DySb3S6 [No. 11]; r2SCAN+rVV10 with independent particles and HSE06's gap, at long wavelengths; independent-particle birefringence Δn in the long-wavelength limit: 0.389; static refractive index in the independent-particle approximation: 3.42